Calculated properties

Sb4Te3Se3(0001) slab [No. 160] by r2SCAN+rVV10 -> surface energy per unit area 0.17 J/m2
ScGeSi [No. 63] by r2SCAN -> volume per atom 17.7 Å³ per atom
BiGaCl6 [No. 149] by rVV10 -> bulk modulus B0 14 GPa
LuKSiS4 [No. 4] by HSE06 -> calculated direct gap Eg^dir 4.05 eV, calculated fundamental gap including spin–orbit effects 3.98 eV
PbBaSi2O6 [No. 63] by r2SCAN + SOC -> Eg (r2SCAN+SOC) 4.21 eV
K3Ca4F12 [Im-3] by r2SCAN -> density of states at the Fermi energy 0.87 per eV per atom
Pt2B [No. 58] by optPBE-vdW -> volume per atom 13.5 Å³ per atom
Sn2NdLi [No. 63] by r2SCAN -> volume per atom 24.3 Å³ per atom
SrScS2F [P4/mmm] by r2SCAN -> EFG Vzz (Sr) -0.71 ×10²¹ V/m², quadrupole asymmetry parameter for strontium 0.00, size of the Sr NMR quadrupolar coupling CQ 5.25 MHz, position of the highest-frequency peak in the strontium NQR spectrum 0.875 MHz, EFG Vzz (Sc) -1.74 ×10²¹ V/m², quadrupole asymmetry parameter for scandium 0.00
Ag2NpO4 [C2/m] by HSE06 -> calculated direct gap Eg^dir 2.53 eV
monolayer PbI2 in contact with Pt(100) by r2SCAN+rVV10 with HSE06 band edges (remark: the sheet didn't stay whole; this method failed a lab check: a barrier's change between two contacts, against spectra) -> hole Schottky barrier 1.42 eV
Sn3Se2Te4 [No. 164] by rVV10 -> electronic DOS in a window of about ±0.2 eV centered on the Fermi energy 0.622 states/eV per atom
NiNa3O2 [No. 136], spin-polarized, FM by r2SCAN -> largest on-site spin moment 0.803 Bohr magnetons
Mg2BaSi2O7 [No. 15], -2% axial strain in the [100] direction by HSE06 -> calculated bandgap energy 6.54 eV
Sr5BaAs4 [No. 12] by r2SCAN+rVV10 -> effective hole mass along the crystallographic c axis 0.16 m_e, b-axis hole mass mh,b 0.82 m_e
SnNiMg14 [No. 187] by r2SCAN -> NN Mg–Ni separation 2.94 Å, smallest magnesium–magnesium separation d_min 2.99 Å, NN Mg–Sn separation 3.12 Å